Calculated properties

Within r2SCAN+rVV10, Br3Sm (Cmcm, No. 63) is found to have a conventional cell volume of 466.4 Å³, a number of atoms in the cell of 16 and a volume per atom of 29.15 Å³. Within PET-MAD-S 1.6 (machine-learned potential), HNaSe (Ama2, No. 40) is found to have a conventional cell volume of 298.5 Å³ and a number of formula units Z of 4. Within PBEsol, PbS4Sn2Zn (P1, No. 1) is found to have a conventional cell volume (Z = 1) of 191.9 Å³ and a volume per atom of 23.98 Å³. Within r²SCAN, WMo2 (C2/m) is found to have a conventional cell volume of 188.7 Å³ and a number of formula units Z of 4. Within PBEsol, tetragonal BaFe2As2 (I4/mmm) is found to have a conventional cell volume (10 atoms) of 188.5 Å³ and a volume per atom of 18.85 Å³. AsN12Sb3 (R3m, No. 160) was studied in r2SCAN+rVV10, where its conventional cell volume (hexagonal axes) equals 760.1 Å³ and its number of formula units Z equals 3. Within PBEsol, CuRh (P-3m1, No. 164) is found to have a conventional cell volume of 50.64 Å³, a number of atoms in the cell of 4 and a volume per atom of 12.66 Å³. K2Na5 (R-3m, No. 166) was studied in r²SCAN, where its conventional cell volume (hexagonal axes) equals 6090 Å³ and its number of formula units Z equals 18. Within SevenNet-0 (machine-learned potential), Ba4FeO12Ta2Ti (I4/mmm, No. 139) is found to have a conventional cell volume (Z = 2) of 563.4 Å³ and a volume per atom of 14.09 Å³. Cr4OS3I4 (Pmm2) was studied in rev-vdW-DF2, where its conventional cell volume equals 289.6 Å³, its number of atoms in the cell equals 12 and its volume per atom equals 24.14 Å³. AgMg2Ni (Fm-3m, No. 225) was studied in r²SCAN, where its conventional cell volume (Z = 4) equals 254.0 Å³. Within r2SCAN+U, BiCoO6Ra2 (C2/m, No. 12) is found to have a conventional cell volume of 618.0 Å³ and a number of formula units Z of 4. B2BaIr (Amm2, No. 38) was studied in r²SCAN, where its conventional cell volume equals 153.4 Å³ and its number of formula units Z equals 2. AuC2GeMo4 (P-6m2, No. 187) was studied in SevenNet-0 (machine-learned potential), where its conventional cell volume (8 atoms) equals 109.4 Å³. TiVMnCo (P4mm) was studied in PBEsol, where its conventional cell volume equals 48.04 Å³ and its number of formula units Z equals 1. B7GaIn2N10 (P1, No. 1) was studied in PET-OMat-S (machine-learned potential), where its conventional cell volume equals 159.8 Å³ and its number of formula units Z equals 1. Within SCAN+rVV10, Cs2H6Pd (Fm-3m, No. 225) is found to have a conventional cell volume of 704.2 Å³ and a number of formula units Z of 4. YGeSi (Cmcm) was studied in HISS, where its conventional cell volume equals 247.2 Å³ and its number of atoms in the cell equals 12. Within HSEsol, BCuS2 (Pna2_1, No. 33) is found to have a conventional cell volume (Z = 4) of 221.8 Å³ and a volume per atom of 13.86 Å³. NbSiTa (P3m1, No. 156) was studied in LDA, where its conventional cell volume (3 atoms) equals 50.45 Å³. Within r²SCAN, CaMg2Bi2 (P-3m1) is found to have a conventional cell volume (Z = 1) of 150.6 Å³. Within r²SCAN, Al2CaZn2 (I4/mmm, No. 139) is found to have a conventional cell volume of 189.9 Å³, a number of formula units Z of 2 and a volume per atom of 18.99 Å³. LaNiSi3 (I4mm, No. 107) was studied in r²SCAN, where its conventional cell volume (Z = 2) equals 169.5 Å³. B2 BeTi was studied in PET-OMAD-S (machine-learned potential), where its conventional cell volume (Z = 1) equals 24.56 Å³.